[r2SCAN meta-GGA] TaV5Ru6 [Cmmm]: magnetisation = 0.34 T, spin polarisation at Fermi level = 72 %
[PET-MAD-S 1.6 (machine-learned potential)] CsScSeTe [R3m]: lowest optical phonon at the zone centre (negative if imaginary) = 53.30 cm⁻¹, mean lattice thermal conductivity at 300 K = 2.004 W/(m K), lattice thermal conductivity across the c axis at 300 K = 2.269 W/(m K), lattice thermal conductivity along the c axis at 300 K = 1.473 W/(m K), mean lattice thermal conductivity at 300 K with a single isotope of each element = 2.014 W/(m K)
[r2SCAN meta-GGA] Ba3Pd3Au2 [Cmcm]: mean Bader basin volume (Ba) = 27.7 Å³, mean Bader basin volume (Pd) = 28.8 Å³, mean Bader basin volume (Au) = 29.2 Å³
[r²SCAN with HSE06 band edges] dicobalt boride/zinc oxide (10-10) (remark: this method failed its lab check): electron barrier = -0.07 eV, hole barrier = 2.57 eV
[r2SCAN meta-GGA] V3B2 [P4/mbm]: mean on site force constant (V) = 298 N/m, mean on site force constant (B) = 230 N/m
[r²SCAN+rVV10] C12H8MnN6O5 [P-1]: net moment = 0.00 μB per atom
[r²SCAN+rVV10] La5Ge2Bi2 [Cmce] (remark: metallic, and in good metals electrons carry most of the heat): bulk over shear modulus = 3.13, longitudinal sound speed = 3.10 km/s, transverse sound speed = 1.47 km/s, mean sound speed = 1.65 km/s, Debye temperature = 155 K, minimum lattice thermal conductivity = 0.33 W/(m K)
[GGA-PBEsol] NbIr3 [Pm-3m], +0.75% biaxial strain parallel to (001): lowest optical phonon at the zone centre (negative if imaginary) = 134.0 cm⁻¹
[r²SCAN shifted to the HSE06 gap] In2NpSbO8 [Cmmm]: refractive index at long wavelengths = 2.00, electronic permittivity = 4.01, refractive index at 589 nm = 2.05, birefringence at long wavelengths = 0.196, birefringence at 589 nm = 0.221, Abbe number = 29
[r2SCAN meta-GGA] Cu2Zn0.917Mg0.083SiSe4 [Pmn21], random alloy: volume = 21.2 Å³ per atom
[r2SCAN meta-GGA] La2CF [R3m]: electrons per atom (filled shells, F 2p) = 5.6, band centre from the Fermi level (filled shells, F 2p) = -7.44 eV
[r²SCAN+rVV10] BaSrPtZn [R3m]: mean interband ε2 from 800 to 2500 nm = 34